compound & symmetry & functional & energy above hull (E_hull) [meV atom⁻¹] & cohesive energy of the solid [eV atom⁻¹] & density [g/cm³] \\
\hline
tetragonal LiCaMnH8 & I-4 & r2SCAN & 20 & 2.61 & 1.99 \\